Computed values

We ran r2SCAN meta-GGA on SrAu2GaAl [P4/nmm] and found that its electric field gradient V_zz at Sr is 1.98 ×10²¹ V/m², its EFG asymmetry parameter η at the Sr site is 0.00, its Sr quadrupolar coupling constant C_Q (absolute value) is 14.6 MHz, its maximum strontium nuclear quadrupole resonance (NQR) frequency is 2.43 MHz, its electric field gradient V_zz at Ga is -3.18 ×10²¹ V/m² and its EFG asymmetry parameter η at the Ga site is 0.00.